Computed values

| Crystal | Space group | Theory | Result |
|---|---|---|---|
| K2Hf3OF12 | R-3m | r²SCAN | electrons per atom (filled shells, K 3p) 6.0; band centre from the valence band top (filled shells, K 3p) -9.38 eV; electrons per atom (filled shells, Hf 5d) 1.4; band centre from the valence band top (filled shells, Hf 5d) -3.19 eV; electrons per atom (filled shells, O 2p) 4.9; band centre from the valence band top (filled shells, O 2p) -0.99 eV |
| C15H10BrClO3S | P-1 | r2SCAN+rVV10 | electrons per atom (filled shells, S 3p) 1.6; band centre from the valence band top (filled shells, S 3p) -7.35 eV; electrons per atom (filled shells, Br 4p) 5.0; band centre from the valence band top (filled shells, Br 4p) -2.25 eV; electrons per atom (filled shells, Cl 3p) 5.1; band centre from the valence band top (filled shells, Cl 3p) -3.20 eV |